Computed values

tetragonal ordered Ir3Sn0.5Ge0.5 (#121) / PBEsol / conventional cell volume (16 atoms): 236.6 Å³
C49 HfSi2 (Cmcm) / r2SCAN / conventional cell volume (12 atoms): 194.2 Å³
tetragonal ordered Ca2Ir2GaSi0.5Ge0.5 (#107) / HSE12 / conventional cell volume: 493.8 Å³ / number of atoms in the cell: 24 / volume per atom: 20.58 Å³
trigonal Al2RuO5 (#164) / r2SCAN / conventional cell volume: 94.00 Å³ / number of formula units Z: 1 / volume per atom: 11.75 Å³
hexagonal TiCr (#194) / r2SCAN / conventional cell volume: 181.6 Å³ / number of formula units Z: 6 / volume per atom: 15.13 Å³
trigonal Mg2ZnO3 (#164) / HSE06 / conventional cell volume (6 atoms): 56.64 Å³
hexagonal Hf6NiSb2 (#189) / r2SCAN / conventional cell volume: 183.7 Å³ / number of atoms in the cell: 9
tetragonal MgGaVO4 (#76) / r2SCAN+U / conventional cell volume: 296.0 Å³ / number of formula units Z: 4 / volume per atom: 10.57 Å³
orthorhombic Ge7Se3 (#38) / r2SCAN+rVV10 / conventional cell volume: 483.4 Å³ / number of formula units Z: 2
cubic ZrIrCuIn (#216) / r2SCAN / conventional cell volume (16 atoms): 271.0 Å³
orthorhombic W2RuCu (#65) / PBEsol / conventional cell volume: 112.5 Å³ / number of atoms in the cell: 8
monoclinic RbMoO3F (#11) / r2SCAN / conventional cell volume: 206.4 Å³ / number of formula units Z: 2
trigonal SiGe (#156) / GFN1-xTB (tight binding) / conventional cell volume: 185.3 Å³ / number of formula units Z: 4
Li2BaFeAlAs3 (Pmmn) / r2SCAN / conventional cell volume: 328.0 Å³ / number of formula units Z: 2
orthorhombic CrMnAsF (#59) / r2SCAN+rVV10 / conventional cell volume (8 atoms): 114.9 Å³ / volume per atom: 14.36 Å³
Mg2CdHgZn4Te8 (Amm2) / r2SCAN / conventional cell volume (32 atoms): 1006 Å³